Computed values

crystal; symmetry; functional; result
Cs2EuP4O12; I-4; r²SCAN; "volume of the unit cell 643.7 Å³; number of formula units Z 2; volume per atom 16.94 Å³"
RuNi2Al3; Cmmm; r²SCAN; "volume of the unit cell 147.3 Å³; number of formula units Z 2; volume per atom 12.28 Å³"
V2WO6; Pbcn; r2SCAN+U; volume of the unit cell (Z = 4) 380.5 Å³
ordered TiRu2Sn0.25Ge0.75; Pm-3m; r²SCAN; "volume of the unit cell (16 atoms) 227.2 Å³; volume per atom 14.20 Å³"
Sr2FeTeO6; Fm-3m; SevenNet-l3i5 (machine-learned potential); volume of the unit cell (40 atoms) 534.9 Å³
Ag3CuBe2Si2Se8; P-4; r²SCAN; "volume of the unit cell 346.9 Å³; number of atoms in the cell 16"
Mo4GaTe8; F-43m; PET-OMat-S (machine-learned potential); "volume of the unit cell 1324 Å³; number of atoms in the cell 52; volume per atom 25.45 Å³"
Ta4Ru2NiAl9; P4mm; HSE12s; "volume of the unit cell 240.8 Å³; number of formula units Z 1"